[DFT-r2SCAN] CuIn0.375B0.625S2 in I-42d, chemically disordered alloy: mixing energy = 65.0 meV/atom, enthalpic interaction parameter = 1.109 eV per shared site, volumetric mass density = 4.46 g/cm³, deviation from Vegard's law, (V − V_Vegard)/V_Vegard = 0.1 %
[r²SCAN+rVV10] AgGaTe1.8S0.2 in I-42d, chemically disordered alloy: mixing energy = 12.0 meV/atom, enthalpic interaction parameter = 0.266 eV per shared site, volumetric mass density = 5.90 g/cm³, deviation from Vegard's law, (V − V_Vegard)/V_Vegard = -0.1 %